Task: estimate the DFT (r2SCAN) result for CsRbNaF3 (P21/m).
Answer: electron DOS effective mass 0.49 m₀, effective density of states in the conduction band at 300 K 8.7e+18 cm⁻³, energy distance from the lowest conduction band to the next 0.89 eV, effective mass of holes 6.0 m₀, hole density-of-states effective mass 6.5 m₀ and effective density of states at the valence band edge at 300 K 4.1e+20 cm⁻³

Q: What does r2SCAN+rVV10 give for α-rubidium telluride (#62)?
A: The electron DOS effective mass is 0.27 m₀, the effective density of states in the conduction band at 300 K is 3.5e+18 cm⁻³, the energy distance from the lowest conduction band to the next is 1.02 eV, the effective mass of holes is 4.8 m₀, the hole density-of-states effective mass is 6.4 m₀ and the effective density of states at the valence band edge at 300 K is 4.1e+20 cm⁻³.

Task: estimate the r2SCAN+rVV10 result for KHgTlTe (#216).
Answer: electron DOS effective mass 2.1 m₀, effective density of states in the conduction band at 300 K 7.7e+19 cm⁻³, energy distance from the lowest conduction band to the next 1.27 eV, effective mass of holes 1.1 m₀, hole density-of-states effective mass 5.3 m₀ and effective density of states at the valence band edge at 300 K 3e+20 cm⁻³

Q: What does DFT (r2SCAN) give for RbV₂IO₈ (#12)?
A: The electron DOS effective mass is 1.9 m₀, the effective density of states in the conduction band at 300 K is 6.5e+19 cm⁻³, the energy distance from the lowest conduction band to the next is 0.43 eV, the effective mass of holes is 3.2 m₀, the hole density-of-states effective mass is 3.4 m₀ and the effective density of states at the valence band edge at 300 K is 1.6e+20 cm⁻³.

Task: estimate the DFT (r2SCAN) result for TaAsO₄ (#52).
Answer: electron DOS effective mass 2.0 m₀, effective density of states in the conduction band at 300 K 7e+19 cm⁻³, energy distance from the lowest conduction band to the next 0.00 eV, effective mass of holes 3.8 m₀, hole density-of-states effective mass 7.9 m₀ and effective density of states at the valence band edge at 300 K 5.5e+20 cm⁻³

Task: estimate the r2SCAN+rVV10 result for Fr3PaS4 (Cmmm).
Answer: electron DOS effective mass 9.0 m₀, effective density of states in the conduction band at 300 K 6.7e+20 cm⁻³, energy distance from the lowest conduction band to the next 0.00 eV, effective mass of holes 1.1 m₀, hole density-of-states effective mass 1.1 m₀ and effective density of states at the valence band edge at 300 K 3.1e+19 cm⁻³

Task: estimate the DFT (r2SCAN) result for K₂Zn₂Mo₃O₁₂ (#14).
Answer: electron DOS effective mass 8.2 m₀, effective density of states in the conduction band at 300 K 5.9e+20 cm⁻³, energy distance from the lowest conduction band to the next 0.00 eV, effective mass of holes 45 m₀, hole density-of-states effective mass 19 m₀ and effective density of states at the valence band edge at 300 K 2.2e+21 cm⁻³

Task: estimate the DFT (r2SCAN) result for MgP₃O₉ (#9).
Answer: electron DOS effective mass 8.1 m₀, effective density of states in the conduction band at 300 K 5.8e+20 cm⁻³, energy difference from the first conduction band to the next with the same spin 0.00 eV, effective mass of holes 27 m₀, hole density-of-states effective mass 13 m₀ and effective density of states at the valence band edge at 300 K 1.2e+21 cm⁻³

Task: estimate the DFT (r2SCAN) result for AlNbO4 (F-43m).
Answer: electron DOS effective mass 5.5 m₀, effective density of states in the conduction band at 300 K 3.3e+20 cm⁻³, energy distance from the lowest conduction band to the next 0.45 eV, effective mass of holes 2.7 m₀, hole density-of-states effective mass 14 m₀ and effective density of states at the valence band edge at 300 K 1.3e+21 cm⁻³

Task: estimate the DFT (r2SCAN) result for GaSnTaO₆ (#163).
Answer: electron DOS effective mass 1.3 m₀, effective density of states in the conduction band at 300 K 3.6e+19 cm⁻³, energy distance from the lowest conduction band to the next 0.82 eV, effective mass of holes 3.2 m₀, hole density-of-states effective mass 7.4 m₀ and effective density of states at the valence band edge at 300 K 5e+20 cm⁻³

Q: What does r2SCAN+U give for GaAlV2O6 (R3)?
A: The electron DOS effective mass is 3.6 m₀, the effective density of states in the conduction band at 300 K is 1.7e+20 cm⁻³, the energy difference from the first conduction band to the next with the same spin is 0.10 eV, the energy separation to the opposite-spin conduction band minimum is 1.19 eV, the effective mass of holes is 7.0 m₀ and the hole density-of-states effective mass is 6.3 m₀.

Task: estimate the r2SCAN+rVV10 result for SbXeF₇ (#14).
Answer: electron DOS effective mass 2.4 m₀, effective density of states in the conduction band at 300 K 9.6e+19 cm⁻³, energy distance from the lowest conduction band to the next 0.07 eV, effective mass of holes 26 m₀, hole density-of-states effective mass 20 m₀ and effective density of states at the valence band edge at 300 K 2.3e+21 cm⁻³

Task: estimate the r2SCAN+rVV10 result for SrInSe₂ (#1).
Answer: electron DOS effective mass 0.33 m₀, effective density of states in the conduction band at 300 K 4.7e+18 cm⁻³, energy distance from the lowest conduction band to the next 0.87 eV, effective mass of holes 0.81 m₀, hole density-of-states effective mass 1.3 m₀ and effective density of states at the valence band edge at 300 K 3.8e+19 cm⁻³

Q: What does r2SCAN+rVV10 give for C₈H₅F₂N₃S (#14)?
A: The electron DOS effective mass is 7.9 m₀, the effective density of states in the conduction band at 300 K is 5.6e+20 cm⁻³, the energy distance from the lowest conduction band to the next is 0.00 eV, the effective mass of holes is 15 m₀, the hole density-of-states effective mass is 11 m₀ and the effective density of states at the valence band edge at 300 K is 9.7e+20 cm⁻³.

Q: What does r2SCAN+U give for Pb₂Mn₂CrO₉ (#2)?
A: The electron DOS effective mass is 2.0 m₀, the effective density of states in the conduction band at 300 K is 6.9e+19 cm⁻³, the energy difference from the first conduction band to the next with the same spin is 0.01 eV, the energy separation to the opposite-spin conduction band minimum is 0.20 eV, the effective mass of holes is 7.4 m₀ and the hole density-of-states effective mass is 4.5 m₀.

Q: What does DFT (r2SCAN) give for Zr₂FeNiSb₂ (#160)?
A: The electron DOS effective mass is 3.5 m₀, the effective density of states in the conduction band at 300 K is 1.7e+20 cm⁻³, the energy distance from the lowest conduction band to the next is 0.57 eV, the effective mass of holes is 1.2 m₀, the hole density-of-states effective mass is 2.5 m₀ and the effective density of states at the valence band edge at 300 K is 1e+20 cm⁻³.

Q: What does DFT (r2SCAN) give for Yb(SeO₃)Cl (#62)?
A: The electron DOS effective mass is 30 m₀, the effective density of states in the conduction band at 300 K is 4.1e+21 cm⁻³, the energy difference from the first conduction band to the next with the same spin is 0.00 eV, the effective mass of holes is 4.9 m₀, the hole density-of-states effective mass is 5.8 m₀ and the effective density of states at the valence band edge at 300 K is 3.5e+20 cm⁻³.

Task: estimate the r2SCAN+rVV10 result for K2NaInCl6 (P21/c).
Answer: electron DOS effective mass 0.73 m₀, effective density of states in the conduction band at 300 K 1.6e+19 cm⁻³, energy distance from the lowest conduction band to the next 0.50 eV, effective mass of holes 11 m₀, hole density-of-states effective mass 18 m₀ and effective density of states at the valence band edge at 300 K 1.9e+21 cm⁻³

Task: estimate the DFT (r2SCAN) result for KPbBrF₂ (#63).
Answer: electron DOS effective mass 1.8 m₀, effective density of states in the conduction band at 300 K 6.1e+19 cm⁻³, energy distance from the lowest conduction band to the next 0.33 eV, effective mass of holes 3.2 m₀, hole density-of-states effective mass 4.7 m₀ and effective density of states at the valence band edge at 300 K 2.6e+20 cm⁻³

Task: estimate the DFT (r2SCAN) result for TlSmMo₂O₈ (#60).
Answer: electron DOS effective mass 1.9 m₀, effective density of states in the conduction band at 300 K 6.7e+19 cm⁻³, energy distance from the lowest conduction band to the next 0.00 eV, effective mass of holes 4.3 m₀, hole density-of-states effective mass 7.2 m₀ and effective density of states at the valence band edge at 300 K 4.8e+20 cm⁻³

Q: What does DFT (r2SCAN) give for KHgInF₆ (#163)?
A: The electron DOS effective mass is 0.73 m₀, the effective density of states in the conduction band at 300 K is 1.6e+19 cm⁻³, the energy distance from the lowest conduction band to the next is 0.44 eV, the effective mass of holes is 36 m₀, the hole density-of-states effective mass is 35 m₀ and the effective density of states at the valence band edge at 300 K is 5.2e+21 cm⁻³.

Q: What does DFT (r2SCAN) give for CuAu-ordered Ga₀.₅Al₀.₅As (#115)?
A: The electron DOS effective mass is 0.29 m₀, the effective density of states in the conduction band at 300 K is 3.9e+18 cm⁻³, the energy distance from the lowest conduction band to the next is 0.30 eV, the effective mass of holes is 0.44 m₀, the hole density-of-states effective mass is 1.3 m₀ and the effective density of states at the valence band edge at 300 K is 3.7e+19 cm⁻³.

Q: What does DFT (r2SCAN) give for Ag₅IF₄ (#12)?
A: The electron DOS effective mass is 0.27 m₀, the effective density of states in the conduction band at 300 K is 3.5e+18 cm⁻³, the energy distance from the lowest conduction band to the next is 2.00 eV, the effective mass of holes is 0.90 m₀, the hole density-of-states effective mass is 2.3 m₀ and the effective density of states at the valence band edge at 300 K is 8.6e+19 cm⁻³.

Q: What does DFT (r2SCAN) give for Rb₂Zn₂O₃ (#12)?
A: The electron DOS effective mass is 0.33 m₀, the effective density of states in the conduction band at 300 K is 4.8e+18 cm⁻³, the energy distance from the lowest conduction band to the next is 2.93 eV, the effective mass of holes is 2.3 m₀, the hole density-of-states effective mass is 4.0 m₀ and the effective density of states at the valence band edge at 300 K is 2e+20 cm⁻³.

Task: estimate the r2SCAN+rVV10 result for LiRaAs (#194).
Answer: electron DOS effective mass 0.22 m₀, effective density of states in the conduction band at 300 K 2.5e+18 cm⁻³, energy distance from the lowest conduction band to the next 1.40 eV, effective mass of holes 0.68 m₀, hole density-of-states effective mass 1.1 m₀ and effective density of states at the valence band edge at 300 K 2.8e+19 cm⁻³

Task: estimate the DFT (r2SCAN) result for PdGaF₆ (#2).
Answer: electron DOS effective mass 20 m₀, effective density of states in the conduction band at 300 K 2.3e+21 cm⁻³, energy difference from the first conduction band to the next with the same spin 0.38 eV, effective mass of holes 5.4 m₀, hole density-of-states effective mass 5.2 m₀ and effective density of states at the valence band edge at 300 K 3e+20 cm⁻³

Q: What does r2SCAN+rVV10 give for LaGaSe₃ (#12)?
A: The electron DOS effective mass is 0.91 m₀, the effective density of states in the conduction band at 300 K is 2.2e+19 cm⁻³, the energy distance from the lowest conduction band to the next is 0.14 eV, the effective mass of holes is 0.79 m₀, the hole density-of-states effective mass is 0.83 m₀ and the effective density of states at the valence band edge at 300 K is 1.9e+19 cm⁻³.

Q: What does r2SCAN+rVV10 give for CsAgPuTe₃ (#63)?
A: The electron DOS effective mass is 11 m₀, the effective density of states in the conduction band at 300 K is 9.4e+20 cm⁻³, the energy difference from the first conduction band to the next with the same spin is 0.00 eV, the effective mass of holes is 1.7 m₀, the hole density-of-states effective mass is 4.0 m₀ and the effective density of states at the valence band edge at 300 K is 2e+20 cm⁻³.

Q: What does DFT (r2SCAN) give for RbLaO2 (P63/mmc)?
A: The electron DOS effective mass is 1.8 m₀, the effective density of states in the conduction band at 300 K is 5.9e+19 cm⁻³, the energy distance from the lowest conduction band to the next is 0.41 eV, the effective mass of holes is 2.5 m₀, the hole density-of-states effective mass is 3.7 m₀ and the effective density of states at the valence band edge at 300 K is 1.8e+20 cm⁻³.

Q: What does DFT (r2SCAN) give for barium gadolinium tantalate (Ba₂GdTaO₆) (#12)?
A: The electron DOS effective mass is 0.95 m₀, the effective density of states in the conduction band at 300 K is 2.3e+19 cm⁻³, the energy difference from the first conduction band to the next with the same spin is 0.02 eV, the energy separation to the opposite-spin conduction band minimum is 0.23 eV, the effective mass of holes is 1.7 m₀ and the hole density-of-states effective mass is 1.9 m₀.

Q: What does r2SCAN+rVV10 give for K₃OI (#221)?
A: The electron DOS effective mass is 0.35 m₀, the effective density of states in the conduction band at 300 K is 5.2e+18 cm⁻³, the energy distance from the lowest conduction band to the next is 0.71 eV, the effective mass of holes is 2.0 m₀, the hole density-of-states effective mass is 5.4 m₀ and the effective density of states at the valence band edge at 300 K is 3.1e+20 cm⁻³.

Q: What does DFT (r2SCAN) give for Cs2PuTa3O12 (R-3m)?
A: The electron DOS effective mass is 1.7 m₀, the effective density of states in the conduction band at 300 K is 5.6e+19 cm⁻³, the energy difference from the first conduction band to the next with the same spin is 0.12 eV, the effective mass of holes is 2.8 m₀, the hole density-of-states effective mass is 10 m₀ and the effective density of states at the valence band edge at 300 K is 8.3e+20 cm⁻³.